1. H<sub>2</sub>SCl<sub>2</sub>O<sub>4</sub> (Cm, no. 8): r2SCAN+D4 total spin moment per formula unit 0.00 μB
2. beta-brass (CuZn) (Pm-3m): r2SCAN+rVV10 net moment per formula unit 0.00 μB
3. Na<sub>2</sub>Li<sub>4</sub>S<sub>3</sub> (sodium lithium sulfide) (I4/mmm, no. 139): vdW-DF3-opt2 net moment per formula unit 0.00 μB
4. intermetallic BaMg<sub>2</sub> (I4<sub>1</sub>/amd, no. 141): DFT (PBE) magnetic moment per formula unit 0.00 μB
5. MAX-phase GaTi<sub>2</sub>C: DFT (r2SCAN) total magnetization 0.00 μB per formula unit
6. Ba2CuS3 (Immm): DFT (r2SCAN) total spin moment per formula unit 0.00 μB
7. CdVBr<sub>4</sub> (cadmium vanadium bromide) (P2/m, no. 10): DFT (r2SCAN) net magnetic moment 0.00 μB/formula unit
8. In<sub>3</sub>GaTe<sub>4</sub> (indium gallium telluride) (I-42m, no. 121): DFT (r2SCAN) total spin moment 0.00 μB/formula unit
9. VSeCl (P2<sub>1</sub>/m, no. 11): DFT-LDA (remark: doubtful: the result may owe much to the strain of another method's geometry) net magnetic moment 0.18 μB per formula unit
10. VCr2Pt9 (P4/mmm): DFT (r2SCAN) net moment 7.09 μB/formula unit
11. MnRh2O6 (P42/mnm): r2SCAN+U magnetic moment per formula unit 1.04 μB
12. Cu<sub>2</sub>BaGeS<sub>4</sub> (P3<sub>1</sub>21, no. 152): DFT (r2SCAN) magnetic moment per formula unit 0.00 μB
13. TiFe4Au (F-43m): r2SCAN+rVV10 (remark: doubtful) net moment per formula unit 8.81 μB
14. ScInP<sub>2</sub>O<sub>8</sub> (C2/m, no. 12): hybrid DFT (HSE06) net magnetic moment per f.u. 0.00 μ_B
15. Ca<sub>3</sub>VSe<sub>4</sub> (calcium vanadium selenide) (Pm-3m, no. 221): hybrid DFT (HSE06) net magnetic moment per f.u. 0.00 μ_B
16. VPt2S3Se3 (P3m1): r2SCAN+rVV10 (remark: another spin order may be lower) total magnetic moment per formula unit 1.11 μB
17. TiSn<sub>2</sub>O<sub>4</sub> (titanium tin oxide) (P4<sub>2</sub>/mbc, no. 135): r2SCAN0 net magnetic moment 0.00 μB/formula unit
18. KAgY<sub>2</sub>Se<sub>4</sub> (potassium silver yttrium selenide) (Imma, no. 74): DFT (r2SCAN) total spin moment 0.00 μB per formula unit
19. Cr<sub>4</sub>WF<sub>12</sub> (chromium tungsten fluoride) (I4/mmm, no. 139): r2SCAN+U total magnetic moment 18.00 μB/formula unit
20. Sc<sub>2</sub>O<sub>2</sub>Se (P-3m1, no. 164): DFT (PBEsol) total magnetic moment 0.00 μB per formula unit
21. HfTi<sub>3</sub>S<sub>6</sub> (hafnium titanium sulfide) (R-3, no. 148): r2SCAN+rVV10 total spin moment per formula unit 0.00 μB
22. AcPt<sub>2</sub>Si<sub>2</sub> (actinium platinum silicide) (C2/m, no. 12): DFT (r2SCAN) net moment per formula unit 0.00 μB
23. V2AsPO8 (I-4): LDA+U (remark: another spin order may be lower) total magnetic moment 4.00 μB per formula unit
24. TlRb<sub>2</sub>IBr<sub>2</sub> (P-3m1, no. 164): DFT (r2SCAN) magnetic moment 0.00 μB/formula unit